Computed values

[r²SCAN+rVV10] C4H10ClN (space group Pnma): avg. Bader charge (C) = 0.15 e, avg. Bader charge (H) = 0.13 e, avg. Bader charge (N) = -1.14 e, avg. Bader charge (Cl) = -0.75 e
[r2SCAN] Ruddlesden–Popper Cd₂K₃F₇: avg. Bader charge (K) = 0.91 e, avg. Bader charge (Cd) = 1.48 e, avg. Bader charge (F) = -0.81 e